When V₄Ni₁₂Cu₃Zn (space group P2₁/m, no. 11) is calculated with r2SCAN meta-GGA, the cell volume is 442.4 Å³ and the number of atoms in the cell is 40. We ran DFT (PBEsol) on Sr₂Li₃Al₄Si (space group P4̄m2, no. 115) and found that its volume of the unit cell is 212.0 Å³ and its number of atoms in the cell is 10. We ran MS2 on delafossite LaCuO₂ (space group R3̄m, no. 166) and found that its cell volume (hexagonal axes) is 214.3 Å³ and its number of formula units Z is 3. We ran r2SCAN meta-GGA on PmMg₁₅Sn₈ (space group F4̄3m, no. 216) and found that its unit cell volume (96 atoms) is 2545 Å³. We ran r2SCAN meta-GGA on Nd8Ti8O19Se9 (space group Pm) and found that its unit cell volume is 748.9 Å³, its number of atoms in the cell is 44 and its volume per atom is 17.02 Å³. We ran DFT (PBEsol) on Ta₃TiV₆W₂ (space group R3m, no. 160) and found that its unit cell volume (hexagonal axes) is 544.4 Å³ and its number of formula units Z is 3. We ran SOGGA11 on Lu₅Se₄O (space group I4/mmm, no. 139) and found that its conventional cell volume is 423.8 Å³ and its number of atoms in the cell is 20. We ran r2SCAN+rVV10 on RbLuO₂ (space group P6₃/mmc, no. 194) and found that its unit cell volume is 128.7 Å³, its number of atoms in the cell is 8 and its volume per atom is 16.09 Å³. We ran r2SCAN meta-GGA on Cs₂ZnSiO₄ (space group Cmc2₁, no. 36) and found that its unit cell volume is 591.4 Å³ and its number of atoms in the cell is 32. We ran DFT (PBEsol) on Sr₃Li₂Fe₂O₅Se₂ (space group I4/mmm, no. 139) and found that its unit cell volume (28 atoms) is 413.1 Å³ and its volume per atom is 14.75 Å³. We ran DFT (PBEsol) on AlPt₂In (space group Pmm2, no. 25) and found that its unit cell volume is 72.65 Å³, its number of atoms in the cell is 4 and its volume per atom is 18.16 Å³. We ran PET-MAD-S 1.6 (machine-learned potential) on orthorhombic PtSi (space group Pnma) and found that its volume of the conventional unit cell is 121.3 Å³ and its number of formula units Z is 4.